Sr2Pt4Ga3As [P-4m2]
functional: DFT (r2SCAN)
energy above the ground-state hull: 57 meV atom⁻¹
atomization energy per atom: 4.69 eV atom⁻¹
DOS(EF): 0.36 per eV per atom
γ_bare: 8.6 mJ/(mol K²)
crystallographic density Dx: 10.39 g/cc
formation energy with SOC: -0.890 eV atom⁻¹

Sc5Ge2 [C2/c]
functional: DFT (r2SCAN)
energy above the ground-state hull: 59 meV atom⁻¹
atomization energy per atom: 4.63 eV atom⁻¹
DOS(EF): 0.58 per eV per atom
γ_bare: 9.66 mJ/(mol K²)
crystallographic density Dx: 4.03 g/cc

Hf3Al4C6 [R-3m]
functional: DFT (r2SCAN)
energy above the ground-state hull: 20 meV atom⁻¹
atomization energy per atom: 6.70 eV atom⁻¹
DOS(EF): 0.14 per eV per atom
γ_bare: 4.2 mJ/(mol K²)
crystallographic density Dx: 7.68 g/cc
formation energy with SOC: -0.613 eV atom⁻¹

LiPt7 [Fm-3m]
functional: DFT (r2SCAN)
energy above the ground-state hull: 0.0 meV atom⁻¹
atomization energy per atom: 5.44 eV atom⁻¹
DOS(EF): 1.09 per eV per atom
γ_bare: 20.64 mJ/(mol K²)
crystallographic density Dx: 19.25 g/cc
formation energy with SOC: -0.262 eV atom⁻¹

V2Ni3Pd [Pmm2]
functional: DFT (r2SCAN)
energy above the ground-state hull: 37 meV atom⁻¹
atomization energy per atom: 4.78 eV atom⁻¹
DOS(EF): 0.82 per eV per atom
γ_bare: 11.64 mJ/(mol K²)
crystallographic density Dx: 8.92 g/cc

Ce2PmSm3N6 [C2/m]
functional: DFT (r2SCAN)
energy above the ground-state hull: 0.0 meV atom⁻¹
DOS(EF): 0.39 per eV per atom
γ_bare: 11.0 mJ/(mol K²)
crystallographic density Dx: 8.19 g/cc
total magnetic moment without the 4f contributions of Pm and Sm: 0.00 μB per formula unit

SrCoIn4 [Pmma]
functional: DFT (r2SCAN)
energy above the ground-state hull: 81 meV atom⁻¹
atomization energy per atom: 2.94 eV atom⁻¹
DOS(EF): 0.28 per eV per atom
γ_bare: 4.02 mJ/(mol K²)
crystallographic density Dx: 7.13 g/cc

Ru2ZnB2 [Cmmm]
functional: DFT (r2SCAN)
energy above the ground-state hull: 93 meV atom⁻¹
atomization energy per atom: 5.51 eV atom⁻¹
DOS(EF): 0.36 per eV per atom
γ_bare: 4.20 mJ/(mol K²)
crystallographic density Dx: 9.16 g/cc

CrZn6 [Fm-3m]
functional: DFT (r2SCAN)
energy above the ground-state hull: 62 meV atom⁻¹
atomization energy per atom: 1.75 eV atom⁻¹
DOS(EF): 0.34 per eV per atom
γ_bare: 5.67 mJ/(mol K²)
crystallographic density Dx: 6.90 g/cc

CoCuAs [P4/nmm]
functional: DFT (r2SCAN)
energy above the ground-state hull: 97 meV atom⁻¹
atomization energy per atom: 3.87 eV atom⁻¹
DOS(EF): 0.61 per eV per atom
γ_bare: 4.32 mJ/(mol K²)
crystallographic density Dx: 8.35 g/cc

LaY2InN [P4/mmm]
functional: DFT (r2SCAN)
energy above the ground-state hull: 46 meV atom⁻¹
atomization energy per atom: 4.96 eV atom⁻¹
DOS(EF): 0.41 per eV per atom
γ_bare: 4.85 mJ/(mol K²)
crystallographic density Dx: 6.16 g/cc

ZrNiBC [P4/nmm]
functional: DFT (r2SCAN)
energy above the ground-state hull: 0.0 meV atom⁻¹
atomization energy per atom: 6.74 eV atom⁻¹
DOS(EF): 0.48 per eV per atom
γ_bare: 4.48 mJ/(mol K²)
crystallographic density Dx: 6.73 g/cc